Compound  Symmetry  Functional  Bulk modulus [GPa]
Mg3TeO6  R-3  DFT-r2SCAN  137
Ag2ZnSn  I-4m2  DFT-PBEsol  90